Calculated properties

1. barium niobium oxide Ba2NbO4 (space group I4/mmm): r²SCAN (remark: metallic, and in good metals electrons carry most of the heat) Pugh's ductility index (B/G) 2.23, compressional wave velocity 5.54 km/s, vt 2.93 km/s, average speed of sound 3.28 km/s, Debye temperature 386 K, glass limit of κ_lat 0.99 W m-1 K-1
2. AgSeF6 (space group Fm-3m): r²SCAN unscreened intraband plasma energy 2.68 eV, lowest plasmon energy ħω_pl 1.11 eV, onset of interband transitions 1.18 eV, optical transparency window width ΔE above the plasmon 0.07 eV, −ε′/ε″ (633 nm) 4.2, fraction of incident sunlight absorbed by an opaque specimen 60 %
3. Hf-Cr-Co compound HfCrCo (space group Amm2): r²SCAN N(E) within ~0.4 eV of EF 1.017 states/eV per atom
4. monoclinic HfO2 (space group P21/c), (Zr_Hf + Mg_Hf) complex: HSE metastable acceptor ionization energy (-/0) 1.61 eV, metastable (-/0) thermodynamic transition level below the conduction band edge 4.08 eV, metastable (2-/-) thermodynamic transition level above the valence band edge 1.00 eV, metastable (2-/-) thermodynamic transition level below the conduction band edge 4.69 eV
5. La3RuN5 (space group I4/mcm), (100) surface: r2SCAN+rVV10 surface formation energy 1.27 J/m^2
6. Ca3SiO (space group P63/mmc): r2SCAN+rVV10 E_f -1.40 eV atom⁻¹
7. Bi3GaSe6 (space group Cmc21): r2SCAN+rVV10 electron band mass 0.31 m0
8. BeTe(110) on Mg2Ge(111): r2SCAN+rVV10 with HSE06 band edges valence band offset Ev(BeTe) − Ev(Mg2Ge) -1.99 eV, conduction band offset Ec(BeTe) − Ec(Mg2Ge) -0.03 eV